DFT results

compound	space group	method	result
Sc$_2$Ru$_5$GaSi$_2$	P4/mbm	DFT-r2SCAN	modulus of rigidity (G) 85.1 GPa; E 223 GPa; Poisson's ratio σ 0.31; calculated density 8.10 g cm⁻³; bulk modulus B 199 GPa
CaLaAuSe$_3$	Cmcm	r2SCAN+rVV10	modulus of rigidity (G) 19.2 GPa; E 51.2 GPa; Poisson's ratio σ 0.34; calculated density 6.62 g cm⁻³; bulk modulus B 51.5 GPa; universal elastic anisotropy (A$_U$) 2.0
Y$_3$FeO$_6$	R-3	r2SCAN+U	modulus of rigidity (G) 64.3 GPa; E 170 GPa
PrNiO3	R-3c	r2SCAN+U	modulus of rigidity (G) 86.1 GPa; E 223 GPa; Poisson's ratio σ 0.29; calculated density 7.34 g cm⁻³; bulk modulus B 180 GPa; universal elastic anisotropy (A$_U$) 0.10